First-principles data

DFT-r2SCAN run on HgAg₅Ti (space group No. 129) (remark: the magnetic order is undecided) finished: net moment per formula unit = 0.26 μB
SOGGA run on CuNi₃Co₂ (space group No. 164) finished: total magnetic moment = 4.95 μB per formula unit
DFT-r2SCAN run on L12 FePt₃ (space group No. 221) (remark: not the ground state) finished: total spin moment = 4.70 μB per formula unit
DFT-HSE06 run on trirutile MnSb₂O₆ (remark: not the ground state) finished: magnetic moment per formula unit = 5.00 μB
DFT-r2SCAN run on Pd₃Ni₂Fe₂ (space group No. 12) finished: total magnetic moment per formula unit = 8.85 μB
r²SCAN+rVV10 run on Ag₂BaTe₂ (space group No. 62) finished: magnetic moment = 0.00 μB per formula unit
DFT-r2SCAN run on Fe2GeS4 (space group I-42m) finished: total magnetic moment = 0.00 μB per formula unit
DFT-r2SCAN run on CuRh₄Sc₃ (space group No. 123) finished: net moment per formula unit = 0.00 μB